First-principles data

According to HSE06, orthorhombic SnNiCuS4 in Imma, #74 has a calculated band gap in one spin channel of 1.49 eV. According to HSE06, Sr4Ru3O12 in Pmn21 has a calculated band gap in one spin channel of 1.33 eV. At the HSE06 level, cubic Mn6Mg4RbO15 in Im-3m, #229 shows a calculated band gap in one spin channel of 5.28 eV. According to HSE06, trigonal PaIn2Ba3O9 in P-3m1, #164 has a calculated band gap in one spin channel of 5.11 eV.